ScAlN2 (Pmc2_1), at a temperature of 600 K by r²SCAN -> cubic anharmonic force as a percentage of the harmonic force at classical thermal displacements 20, percentage contribution of four-phonon processes to the scattering of heat-carrying phonons 7, tunnelling contribution as a percentage of thermal conductivity 1
HgCd2Te3 (Cmc2_1), at a temperature of 300 K by r2SCAN+rVV10 -> cubic anharmonic force as a percentage of the harmonic force at classical thermal displacements 26, percentage contribution of four-phonon processes to the scattering of heat-carrying phonons 33, tunnelling contribution as a percentage of thermal conductivity 14
La2O2Te (P6_3/mmc), at a temperature of 600 K by r²SCAN -> cubic anharmonic force as a percentage of the harmonic force at classical thermal displacements 21, percentage contribution of four-phonon processes to the scattering of heat-carrying phonons 10, tunnelling contribution as a percentage of thermal conductivity 7
Sr2ScAlS5 (Cmc2_1), at a temperature of 600 K by r²SCAN -> cubic anharmonic force as a percentage of the harmonic force at classical thermal displacements 26, percentage contribution of four-phonon processes to the scattering of heat-carrying phonons 17, tunnelling contribution as a percentage of thermal conductivity 20
ThOTe (P4/nmm), at a temperature of 600 K by r2SCAN+rVV10 -> cubic anharmonic force as a percentage of the harmonic force at classical thermal displacements 18, percentage contribution of four-phonon processes to the scattering of heat-carrying phonons 12, tunnelling contribution as a percentage of thermal conductivity 7
BaMg3GeN4 (Cm), at a temperature of 300 K by r²SCAN -> cubic anharmonic force as a percentage of the harmonic force at classical thermal displacements 16, percentage contribution of four-phonon processes to the scattering of heat-carrying phonons 6, tunnelling contribution as a percentage of thermal conductivity 3
MoTeS (R3m), at a temperature of 600 K by r2SCAN+rVV10 -> cubic anharmonic force as a percentage of the harmonic force at classical thermal displacements 18, percentage contribution of four-phonon processes to the scattering of heat-carrying phonons 5, tunnelling contribution as a percentage of thermal conductivity 0.00
CsAgF3 (I4/mcm), at a temperature of 300 K by r²SCAN -> cubic anharmonic force as a percentage of the harmonic force at classical thermal displacements 29, percentage contribution of four-phonon processes to the scattering of heat-carrying phonons 13, tunnelling contribution as a percentage of thermal conductivity 12
MgBeS2 (I-42d), at a temperature of 300 K by r²SCAN -> cubic anharmonic force as a percentage of the harmonic force at classical thermal displacements 18, percentage contribution of four-phonon processes to the scattering of heat-carrying phonons 5, tunnelling contribution as a percentage of thermal conductivity 1
ZrSnO3 (R-3), at 300 K by r2SCAN+rVV10 -> cubic anharmonic force as a percentage of the harmonic force at classical thermal displacements 16, percentage contribution of four-phonon processes to the scattering of heat-carrying phonons 5, tunnelling contribution as a percentage of thermal conductivity 2
AgPdO(PO4) (P-1), at a temperature of 300 K by r²SCAN -> cubic anharmonic force as a percentage of the harmonic force at classical thermal displacements 15, percentage contribution of four-phonon processes to the scattering of heat-carrying phonons 13, tunnelling contribution as a percentage of thermal conductivity 21
langasite-type Sr3Fe3SbSi2O14, at a temperature of 300 K by r2SCAN+U -> cubic anharmonic force as a percentage of the harmonic force at classical thermal displacements 16, percentage contribution of four-phonon processes to the scattering of heat-carrying phonons 22, tunnelling contribution as a percentage of thermal conductivity 44
AlVO4 (Cmcm), at a temperature of 300 K by r²SCAN -> cubic anharmonic force as a percentage of the harmonic force at classical thermal displacements 13, percentage contribution of four-phonon processes to the scattering of heat-carrying phonons 3, tunnelling contribution as a percentage of thermal conductivity 2
Cs2LiAsO4 (Cmc2_1), at a temperature of 300 K by r²SCAN -> cubic anharmonic force as a percentage of the harmonic force at classical thermal displacements 19, percentage contribution of four-phonon processes to the scattering of heat-carrying phonons 17, tunnelling contribution as a percentage of thermal conductivity 20
ZnWN2 (P63mc), at 300 K by r²SCAN -> cubic anharmonic force as a percentage of the harmonic force at classical thermal displacements 11, percentage contribution of four-phonon processes to the scattering of heat-carrying phonons 10, tunnelling contribution as a percentage of thermal conductivity 0.00
SrCaZnP2 (Cmc21), at 600 K by r²SCAN -> cubic anharmonic force as a percentage of the harmonic force at classical thermal displacements 27, percentage contribution of four-phonon processes to the scattering of heat-carrying phonons 8, tunnelling contribution as a percentage of thermal conductivity 16